{"compound": "magnesium gallium fluoride (MgGaF5)", "space_group": "P-1, No. 2", "method": "DFT-r2SCAN", "net magnetisation [μB per formula unit]": 0.00}
{"compound": "Ru2Rh2Co5", "space_group": "Imm2", "method": "DFT-PBEsol", "remark": "another spin order may be lower", "total spin moment per formula unit [μB]": 5.01}
{"compound": "Cs7Co4F15", "space_group": "P21/c", "method": "r2SCAN+U", "magnetic moment [μB per formula unit]": 0.00}
{"compound": "zirconium boride (Zr2B3)", "space_group": "Cmcm, No. 63", "method": "DFT-r2SCAN", "net magnetic moment [μB/formula unit]": 0.00}
{"compound": "barium cobalt phosphide (BaCoP)", "space_group": "P2_13, No. 198", "method": "DFT-PBE", "net magnetic moment [μB per formula unit]": 0.00}
{"compound": "titanium tantalum oxide (TiTaO4)", "space_group": "R-3m, No. 166", "method": "WC", "remark": "another spin order may be lower", "total spin moment per formula unit [μB]": 1.0}
{"compound": "LuPt", "space_group": "Cmcm", "method": "DFT-PBEsol", "net magnetic moment [μB/formula unit]": 0.00}
{"compound": "Cu2ZnSe2S", "space_group": "Cmc2_1, No. 36", "method": "DFT-r2SCAN", "net magnetisation [μB per formula unit]": 0.00}
{"compound": "Cs2FeTiS4", "space_group": "Fddd", "method": "r2SCAN+rVV10", "net moment per formula unit [μB]": 0.00}
{"compound": "Ca2ScRuO6", "space_group": "Fm-3m", "method": "mBEEF", "remark": "not the ground state", "net magnetic moment [μB per formula unit]": 3.0}
{"compound": "AlAsO3 (aluminum arsenite)", "space_group": "R-3, No. 148", "method": "HSE06+D3", "total magnetic moment [μB per formula unit]": 0.00}
{"compound": "FeCo4Ge3", "space_group": "P4/mmm", "method": "DFT-HSE06", "remark": "another spin order may be lower", "total magnetic moment per formula unit [μB]": 8.34}
{"compound": "Cs16Hg8I7Br24Cl", "space_group": "Cm, No. 8", "method": "HSEsol", "net magnetic moment [μB per formula unit]": 0.00}
{"compound": "barium iron protactinium sulfide (Ba2FePaS5)", "space_group": "Cmc2_1, No. 36", "method": "r2SCAN+rVV10", "total magnetic moment [μB per formula unit]": 0.00}
{"compound": "ReBO4", "space_group": "I4_1/amd, No. 141", "method": "DFT-r2SCAN", "magnetic moment [μB/formula unit]": 0.00}
{"compound": "Ta3Co7RuAl intermetallic", "space_group": "P3m1, No. 156", "method": "PBEsol+SOC", "remark": "another spin order may be lower", "net magnetic moment [μB per formula unit]": 2.54}